DFT results

Task: estimate the r2SCAN+rVV10 result for NdCoSi in P4/nmm.
Answer: heat of formation -0.66 eV atom⁻¹

Task: estimate the r2SCAN+U result for MoCsF$_4$ in P2$_1$/c, monoclinic.
Answer: heat of formation -2.93 eV atom⁻¹

Task: estimate the r2SCAN+rVV10 result for PaGa$_2$NaI$_8$ in P2/m, monoclinic.
Answer: heat of formation -0.82 eV atom⁻¹

Task: estimate the DFT (r2SCAN) result for La3Pt8Cu in R3m.
Answer: heat of formation -0.96 eV atom⁻¹